First-principles data

Task: estimate the r²SCAN+rVV10 result for ZrIrBi in F-43m, no. 216.
Answer: density 12.35 g/cm³, energy above competing phases -144 meV/atom and cohesive energy 6.15 eV/atom

Measurements on CoFe2O4 (inverse spinel, Fd-3m) find a density of 5.29 g/cm³ (298 K, X-ray density).
Q: What does r²SCAN+rVV10 give for inverse spinel CoFe2O4 in Imma, no. 74?
A: The density is 5.46 g/cm³ and the cohesive energy is 5.33 eV/atom.

As measured, KMnCl3 (tetragonal perovskite) has a density of 2.67 g/cm³ (flotation in toluene).
Task: estimate the DFT-r2SCAN result for KMnCl3 in Pnma, no. 62.
Answer: density 2.72 g/cm³, energy above competing phases -14 meV/atom and cohesive energy 3.50 eV/atom

Task: estimate the r²SCAN+rVV10 result for Bi3Sb in R3m.
Answer: density 9.06 g/cm³, energy above competing phases 9 meV/atom, cohesive energy 2.61 eV/atom and states at Fermi level 0.06 per eV per atom

Q: What does DFT-r2SCAN give for MoIrBe in Pnma, no. 62?
A: The density is 13.07 g/cm³, the cohesive energy is 5.86 eV/atom and the states at Fermi level is 0.33 per eV per atom.

Q: What does r²SCAN+rVV10 give for Li2SiN2 in P42/nmc, no. 137?
A: The density is 2.79 g/cm³ and the cohesive energy is 4.47 eV/atom.

Q: What does DFT-PBE give for FeNiB2 in Pmc21, no. 26?
A: The density is 7.16 g/cm³, the energy above competing phases is -9 meV/atom, the cohesive energy is 5.87 eV/atom and the states at Fermi level is 0.14 per eV per atom.

Q: What does r²SCAN+rVV10 give for CsLa3O2N2 in Cm, no. 8?
A: The density is 6.43 g/cm³, the energy above competing phases is 8 meV/atom and the cohesive energy is 5.83 eV/atom.

Q: What does r²SCAN+rVV10 give for K2CuVO5 in P21/m, no. 11?
A: The density is 3.07 g/cm³, the energy above competing phases is 60 meV/atom and the cohesive energy is 4.72 eV/atom.

Task: estimate the DFT-r2SCAN result for La2Mg3Al in P63/mmc.
Answer: density 3.95 g/cm³, energy above competing phases 40 meV/atom, cohesive energy 2.98 eV/atom and states at Fermi level 0.87 per eV per atom

Task: estimate the DFT-PBEsol result for Pb2ZnSTe2 in P-3m1, no. 164.
Answer: density 7.862 g/cm³, mean distance to the nearest neighbour 2.906 Å, lattice constant a 4.227 Å, lattice constant c 10.47 Å and mean distance from the Zn site to its 6 nearest neighbours 2.868 Å

Experiment gives Pb2SiO4 (C2) a density of 7.62 g/cm³ (M' form, single crystal).
Task: estimate the r²SCAN+rVV10 result for Pb2SiO4 in C2, no. 5.
Answer: density 6.94 g/cm³ and cohesive energy 5.17 eV/atom

Q: What does DFT-PBE give for Zr6Co2Cu in I4/mcm?
A: The density is 7.25 g/cm³, the energy above competing phases is 8 meV/atom, the cohesive energy is 5.86 eV/atom and the states at Fermi level is 1.03 per eV per atom.

Task: estimate the DFT-r2SCAN result for LiCuAl2 in Cmcm, no. 63 (no spin).
Answer: density 3.30 g/cm³, cohesive energy 3.37 eV/atom and states at Fermi level 0.25 per eV per atom

Q: What does r²SCAN+rVV10 give for Tl3(CO3)F in R3m, no. 160?
A: The density is 8.25 g/cm³, the energy above competing phases is 43 meV/atom and the cohesive energy is 4.39 eV/atom.

Q: What does DFT-r2SCAN give for BeB2N2 in P63/mmc, no. 194?
A: The density is 2.76 g/cm³, the cohesive energy is 5.70 eV/atom and the states at Fermi level is 0.07 per eV per atom.

Task: estimate the DFT-r2SCAN result for SrGaN in Cmcm.
Answer: density 4.87 g/cm³, energy above competing phases 24 meV/atom, cohesive energy 3.86 eV/atom and states at Fermi level 0.17 per eV per atom

Task: estimate the r²SCAN+rVV10 result for Rb2CuInBr6 in R-3, no. 148.
Answer: density 4.63 g/cm³ and cohesive energy 3.01 eV/atom

Q: What does r²SCAN+U give for Ac2FeAlO6 in P4/mbm, no. 127?
A: The density is 8.68 g/cm³ and the energy above competing phases is 9 meV/atom.

Experiment gives As2O3 (phase not stated) a density of 3860 kg/m³ (293 K).
Q: What does r²SCAN+D4 give for As2O3 in P212121, no. 19?
A: The density is 3.84 g/cm³ and the energy above competing phases is 21 meV/atom.

Q: What does r²SCAN+U give for Bi2CoHfO6 in P21/c, no. 14?
A: The density is 9.60 g/cm³ and the energy above competing phases is 57 meV/atom.

Q: What does DFT-PBE give for Rb2NaAlSb2 in Ibam, no. 72?
A: The density is 3.61 g/cm³, the energy above competing phases is -92 meV/atom and the cohesive energy is 2.38 eV/atom.

Task: estimate the DFT-r2SCAN result for TiTaIr6B in P4/nmm, no. 129.
Answer: density 18.48 g/cm³, energy above competing phases 53 meV/atom, cohesive energy 7.52 eV/atom and states at Fermi level 0.43 per eV per atom

Task: estimate the DFT-r2SCAN result for Zr2Pt2Sn in P42/mnm, no. 136.
Answer: density 11.84 g/cm³, energy above competing phases 111 meV/atom, cohesive energy 6.26 eV/atom and states at Fermi level 0.45 per eV per atom

Task: estimate the DFT-PBE result for CsRh2P2 in I4/mmm.
Answer: density 5.86 g/cm³, energy above competing phases -139 meV/atom, cohesive energy 4.59 eV/atom and states at Fermi level 0.30 per eV per atom

Task: estimate the r²SCAN+U result for MgZr5V4F30 in P-1, no. 2.
Answer: density 3.18 g/cm³ and energy above competing phases 3 meV/atom

Q: What does DFT-r2SCAN give for Sr2Hg in P4/mmm, no. 123?
A: The density is 5.33 g/cm³, the energy above competing phases is 19 meV/atom, the cohesive energy is 1.75 eV/atom and the states at Fermi level is 0.71 per eV per atom.

Task: estimate the r²SCAN+rVV10 result for CsHg2Cl5 in C2/m.
Answer: density 5.03 g/cm³, energy above competing phases 4 meV/atom and cohesive energy 2.36 eV/atom

Q: What does DFT-r2SCAN give for Mg5Rh6As6 in Im-3m?
A: The density is 7.12 g/cm³, the energy above competing phases is 37 meV/atom, the cohesive energy is 4.11 eV/atom and the states at Fermi level is 0.32 per eV per atom.

Q: What does r²SCAN+U give for Ca4NiO5 in R-3m?
A: The density is 3.91 g/cm³ and the energy above competing phases is 49 meV/atom.

Task: estimate the r²SCAN+rVV10 result for LiBiO3 in C2/m, no. 12.
Answer: density 6.96 g/cm³, energy above competing phases 37 meV/atom and cohesive energy 3.91 eV/atom

When Li2TeO4 (tetragonal, distorted inverse spinel, P4122) is measured, the density is 4.48 g/cm³ (measured density).
Q: What does DFT-r2SCAN give for Li2TeO4 in P21/c?
A: The density is 4.68 g/cm³ and the cohesive energy is 4.06 eV/atom.